DFT results

With HSE06 with spin-orbit coupling where it matters, averaged at 300 K, we obtain for WMoSe4 [P-6m2] a ⟨m<sub>h</sub>*⟩ (HSE06) of 0.55 m_e.